Calculated properties

Task: estimate the r²SCAN shifted to the HSE06 gap result for Rb2TcCl2F4 (space group C2/m).
Answer: refractive index (589 nm, 25° from c) 1.58, refractive index nb at 589 nm 1.61 and 589 nm refractive index along an indicatrix axis inclined at 22° to a 1.76